| Compound | Symmetry | System | Functional | Remark | Result |
|---|---|---|---|---|---|
| GaIn₄P₄As | I4̄m2, #119 | - | r2SCAN | - | calculated band gap 0.88 eV |
| BiSnK₂(010) surface | Pbcm, #57 | top layer K, then Bi | r2SCAN+rVV10 | - | azimuthally averaged tensile surface stress 0.2 N/m |
| U₄Te₃O₄ | I4/mmm, #139 | +4.5% strain applied along the [001] axis | optPBE-vdW | - | total magnetic moment per atom 0.91 μ_B/atom |
| LaCaO₂I | P2₁/m, #11 | - | r2SCAN+rVV10 | - | effective mass of electrons along the crystallographic b axis 0.68 m₀; electron effective mass at 5° from the c axis 0.84 m₀; effective mass of electrons at an angle of 5° to the normal of the (100) plane 6.4 m₀ |
| Li2MgSiSe4 | Pmn21 | - | r2SCAN+rVV10 | - | shear modulus μ 15 GPa; Young's modulus 40 GPa |
| TiNiCuZn | F-43m | - | r2SCAN | - | ω_p 4.19 eV; Fermi-surface rms average of v_F 3.30 ×10⁵ m/s; figure of merit ρ_0λ 9.80 ×10⁻¹⁶ Ω m² |
| Cs2Al2Si3O10 | Fdd2 | electrons | HSE06 + SOC | - | maximum PF/τ at room temperature 2.8 ×10¹⁰ W/(m K² s); maximum PF/τ at 600 K 7.7 ×10¹⁰ W/(m K² s); maximum PF/τ at 900 K 14 ×10¹⁰ W/(m K² s) |
| Ti₃CS₃ | P2₁/m, #11 | - | r2SCAN | - | R(450 nm) 31 %; R(550 nm) 38 %; R(633 nm) 42 %; R(650 nm) 42 % |
| CdFeInTiO6 | Pmn21 | - | r2SCAN+U | - | D_calc 5.85 g/cm³; decomposition energy (negative if stable) 114 meV atom⁻¹ |
| Au2InAlTe4 | I222 | temperature: 600, bands: hse06, carriers: holes, doping: 19 | perturbation theory (r2SCAN) | - | high-frequency dielectric constant ε_∞ used in the AMSET calculation 8.0 |
| ZrAg₂Tl₂Se₄ | C2/m, #12 | - | r2SCAN+rVV10 | - | effective mass of electrons along the crystallographic b axis 0.23 m₀; electron m* at 19° relative to [101̄] 1.0 m₀; electron m* at 18° relative to [101] 1.9 m₀ |
| film of cubic InP(100) on tetragonal ZnSnP₂(100), coincidence cell 3 | - | - | r2SCAN+rVV10 with dielectric-dependent hybrid r2SCAN band edges | not checked against measurements | valence band lineup (InP measured from ZnSnP₂) -0.18 eV; conduction band lineup (InP measured from ZnSnP₂) -0.42 eV |
| RaHI | P4/nmm | - | r2SCAN+rVV10 | - | energy above the convex hull 0.0 meV atom⁻¹; cohesive energy per atom 3.22 eV/atom; D_calc 6.36 g/cm³; formation energy per atom including spin-orbit coupling -1.393 eV/atom |
| NiNaK₂F₆ | I4/mmm, #139 | - | r2SCAN+U | - | absolute value of eQV_zz/h at the sodium nucleus 1.51 MHz; Na NQR frequency ν_NQR (highest line) 0.754 MHz; zz component of the Ni electric-field-gradient tensor in its principal axis system 16.0 ×10²¹ V/m²; EFG asymmetry parameter η at the Ni site 0.00; absolute value of eQV_zz/h at the nickel nucleus 62.5 MHz; Ni NQR frequency ν_NQR (highest line) 31.3 MHz |
| Ag₂ScY | Fm3̄m, #225 | - | r2SCAN | - | Y 4d PDOS per atom integrated over occupied states 2.3; band center ε_4d − E_F of occupied Y states -2.02 eV; Sc 3d PDOS per atom integrated over occupied states 1.7; band center ε_3d − E_F of occupied Sc states -1.58 eV; Ag 4d PDOS per atom integrated over occupied states 9.7; band center ε_4d − E_F of occupied Ag states -5.28 eV |
| Rb₃Cs₂IO₆ | C2/m, #12 | - | r2SCAN + SOC | - | spin-splitting energy ΔE (VB) 0.00 meV; valence-band spin-splitting coefficient α 0.00 eV Å; spin splitting Δ_CB 0.00 meV; conduction-band spin-splitting coefficient α 0.00 eV Å |